| formula | symmetry | system | theory | change in net spin moment caused by a single vacancy [μB] |
|---|---|---|---|---|
| CaBiN | Cmcm, #63 | neutral nitrogen vacancy (V(N)) | r2SCAN+rVV10 | 0.00 |
| CaCu3V4O12 | Im-3, #204 | neutral oxygen vacancy (Vac(O)) | r2SCAN meta-GGA | 2 |